Simulation summary

Calculations on Hf3Rh2In3 (P-62m) with DFT-r2SCAN yield an energy above the convex hull of 0.0 meV/atom, a cohesive energy E_c of 5.29 eV/atom, an electronic DOS g(E_F) of 0.38 per eV per atom, a bare Sommerfeld coefficient of 7.12 mJ/(mol K²), a volumetric mass density of 11.5 g/cc and a ΔH_f (incl. SOC) of -0.646 eV/atom.

Calculations on ScCoGa5 (P4/mmm) with DFT-r2SCAN yield an energy above the convex hull of 0.0 meV/atom, a cohesive energy E_c of 3.71 eV/atom, an electronic DOS g(E_F) of 0.29 per eV per atom, a bare Sommerfeld coefficient of 4.76 mJ/(mol K²) and a volumetric mass density of 6.81 g/cc.